With r²SCAN with spin-orbit coupling in second variation, we obtain for Pd5Mn [P-62m] an orbital moment mL of the most magnetic atom calculated with r²SCAN of 0.007 Bohr magnetons.